BaRu3O9 (P21/m) / DFT-r2SCAN (remark: has imaginary modes) / softest phonon mode frequency (negative if unstable) -16 cm^-1
La3BiO4Br4 (Pmm2) / r2SCAN+rVV10 / electron effective mass along the c axis 0.80 m₀ / electron effective mass along the a axis 1.4 m₀ / me* along b 1.9 m₀
Ti3RuCu2 (P4/mmm) / DFT-r2SCAN / μ0M 0.17 T / spin polarisation at the Fermi level -10 %
RbAg2AuS2 (C2/m), (010) plane strained biaxially by +1.6% / DFT-PBEsol / lowest zone-center optical phonon frequency (negative if imaginary) 41.55 cm^-1 / mean high-frequency relative permittivity 5.468 / mean long-wavelength refractive index 2.338
PtPd6Au2 (C2/m), neutral Au vacancy, 36-atom cell / DFT-PBEsol / average DOS within approximately ±0.4 eV of the Fermi level 1.485 states/eV per atom
glassy Al2O3-ZnO-SiO2-B2O3 (molar ratio 24.8:33.6:32.2:9.4) / r2SCAN with HSE06's shift (remark: a learned potential made the glass) / calculated optical band gap (Tauc) 4.81 eV / refractive index at a wavelength of 633 nm 1.655
SrPdPt2O6 (Cmmm) / DFT-PBEsol / average DOS within approximately ±0.2 eV of the Fermi level 0.184 states/eV per atom
La5MgZn6 (Immm) / DFT-r2SCAN / μ0M 0.024 T / spin polarisation at the Fermi level 4 %
K7Fe5S10 (C2/c) / r2SCAN+rVV10 / average on-site harmonic force constant for potassium 34 N/m / average on-site harmonic force constant for iron 170 N/m / average on-site harmonic force constant for sulfur 111 N/m
Cu2GeTeSe2 (Imm2) / DFT-r2SCAN / calculated bandgap energy 0.00 eV
KMoCl6 (C2/c) / r2SCAN+U+rVV10 / energy above the convex hull 14 meV/atom / ρ_calc 2.68 g/cm3
Tl3Pb2US6 (C2/m) / r2SCAN+rVV10 / electric field gradient Vzz at Pb -2.62 ×10²¹ V/m² / electric field gradient asymmetry η at the lead nucleus 0.57